First-principles data

Task: estimate the DFT-r2SCAN result for BaLa2O5Sc (Immm, No. 71).
Answer: average spin moment per Ba atom including induced moments 0.49 μB and average spin moment per La atom including induced moments 0.16 μB

Task: estimate the DFT-r2SCAN result for Co3Li2N3Na3 (P-62m, No. 189).
Answer: average spin moment per Co atom including induced moments 1.71 μB